First-principles data

r²SCAN+rVV10 gives (H$_{3}$O)Ag(HSO$_{4}$)$_{2}$ in P2$_{1}$/c a conventional cell volume (68 atoms) of 690.2 Å³ and a volume per atom of 10.15 Å³.

SevenNet-0 (machine-learned potential) gives B2 RhIn a conventional cell volume (2 atoms) of 34.07 Å³.

GGA-PBEsol gives K2MoOBr5 in I4mm a conventional cell volume of 529.4 Å³ and a number of atoms in the cell of 18.

PBE+D3(BJ) predicts that palladium thiophosphate in P-3m1 has a conventional cell volume of 290.3 Å³ and a number of formula units Z of 1.

r²SCAN+rVV10 gives SnSiS$_{3}$ in C2/c a conventional cell volume of 932.8 Å³, a number of formula units Z of 8 and a volume per atom of 23.32 Å³.

rev-vdW-DF2 predicts that Tl$_{3}$BiO$_{3}$ in P31m has a conventional cell volume of 184.5 Å³ and a number of formula units Z of 1.

GGA-PBE gives In$_{2}$CuSn in P-3m1 a conventional cell volume (Z = 1) of 94.80 Å³.

PET-OMAD-S (machine-learned potential) gives strontium in Fm-3m a conventional cell volume of 207.9 Å³ and a number of atoms in the cell of 4.

r²SCAN+D4 predicts that MgCuZnCdSe$_{4}$ in I-4 has a conventional cell volume of 386.3 Å³ and a number of atoms in the cell of 16.

MACE-MPA-0 (machine-learned potential) gives WMo in Cmme a conventional cell volume of 126.9 Å³ and a number of atoms in the cell of 8.

GGA-PBE predicts that rutile nickel(II) fluoride has a conventional cell volume of 69.18 Å³, a number of formula units Z of 2 and a volume per atom of 11.53 Å³.

rVV10 predicts that cinnabar (mercury sulfide) in P3$_{2}$21 has a conventional cell volume (Z = 3) of 150.5 Å³.

MACE-MPA-0 (machine-learned potential) predicts that MgCdZn$_{2}$S$_{4}$ in Cm has a conventional cell volume of 358.0 Å³ and a number of formula units Z of 2.

HSE06 predicts that In3GaSb4 in P-4m2 has a conventional cell volume of 268.0 Å³ and a number of atoms in the cell of 8.

GGA-PBEsol gives KAg$_{2}$ in Imma a conventional cell volume of 306.8 Å³ and a number of formula units Z of 4.

r²SCAN+D3(BJ) gives Sb$_{4}$SeTe$_{5}$ in P1 a conventional cell volume of 317.9 Å³ and a number of formula units Z of 1.

GGA-PBEsol predicts that half-Heusler VNiAs in F-43m has a conventional cell volume of 170.1 Å³ and a number of formula units Z of 4.

EAM (force field) gives PtAu$_{2}$ in Cmcm a conventional cell volume (Z = 4) of 195.1 Å³.

PET-OMat-S+D3(BJ) (machine-learned potential) predicts that Hg4MgSe4Te in Imm2 has a conventional cell volume of 599.8 Å³ and a number of atoms in the cell of 20.

vdW-DF3-opt2 gives TlHF$_{2}$ in R-3m a conventional cell volume (hexagonal axes) of 234.2 Å³ and a number of atoms in the cell of 12.

rVV10 gives Xe in Fm-3m (remark: doubtful: two programs disagree under rVV10) a conventional cell volume of 217.6 Å³ and a number of atoms in the cell of 4.

GGA-PBE gives Hf2SiGe in Pmmm a conventional cell volume (4 atoms) of 73.72 Å³.

GGA-PBEsol predicts that silver zinc phosphate in I-4 has a conventional cell volume (14 atoms) of 188.0 Å³.

r²SCAN gives CuAs3O8 in C2/m a conventional cell volume (Z = 2) of 311.4 Å³.